First-principles data

| compound | space group | functional | refractive index perpendicular to the c axis at 589 nm | refractive index along the c axis at 589 nm |
|---|---|---|---|---|
| SrTmIO₆ | P-31c | r2SCAN shifted to the HSE06 gap | 1.82 | 1.75 |